Calculated properties

Calculations on CdAg₂GeTe₃Se(221) surface [No. 8] with HSE06, as a correction to r2SCAN+rVV10 yield a surface ionisation energy by HSE06 of 5.42 eV and a surface electron affinity by HSE06 at the most stable face of 4.69 eV.
Calculations on BeHg₂Te₃(100) surface [No. 36] with HSE06, as a correction to r2SCAN+rVV10 yield a surface ionisation energy by HSE06 of 5.27 eV and a surface electron affinity by HSE06 at the most stable face of 4.06 eV.
With HSE06, as a correction to r2SCAN+rVV10, we obtain for Ni₄Li₃SbO₈(10-1) surface [No. 12] (remark: a learned potential puts a cut that couldn't be used 0.60 J/m² lower) a surface ionisation energy by HSE06 of 5.82 eV and a surface electron affinity by HSE06 of 2.54 eV.
With HSE06, as a correction to r2SCAN+rVV10, we obtain for the (100) surface of BaPo [Fm-3m] a surface ionisation energy by HSE06 of 4.56 eV and a surface electron affinity by HSE06 at the most stable face of 2.61 eV.